## monoclinic copper manganese gallium oxide CuMnGa₂O₅ [C2/m]
r2SCAN+U results
cell volume: 384.8 Å³
number of formula units Z: 4
volume per atom: 10.69 Å³

## orthorhombic indium nitride InN [Pnma]
r2SCAN meta-GGA results
conventional cell volume: 384.2 Å³
number of atoms in the cell: 24